| Formula | Symmetry | Functional | Result |
|---|---|---|---|
| NbMoC2 | P-62m | PET-OMat-S (machine-learned potential) | unit-cell volume 132.8 Å³; number of atoms in the cell 12 |
| NaSe2Ta | #187 | PET-OMat-S+D3(BJ) (machine-learned potential) | unit-cell volume 78.86 Å³; number of atoms in the cell 4 |
| Mo3S8W | #44 | r²SCAN+D3(BJ) | unit-cell volume 429.3 Å³; number of formula units Z 2 |
| C6H8BrN3O2 | #14 | r²SCAN+rVV10 | unit-cell volume (Z = 4) 787.2 Å³; volume per atom 9.840 Å³ |
| InSb | - | SevenNet-l3i5 (machine-learned potential) | unit-cell volume 293.4 Å³; number of atoms in the cell 8 |
| MgHgZn2Se4 | I-4 | r2SCAN | unit-cell volume (16 atoms) 402.3 Å³ |
| N4ScTi3 | #194 | r2SCAN | unit-cell volume 158.1 Å³; number of formula units Z 2; volume per atom 9.883 Å³ |
| ZrOHCl | Pmm2 | MS2 | unit-cell volume (4 atoms) 55.47 Å³; volume per atom 13.87 Å³ |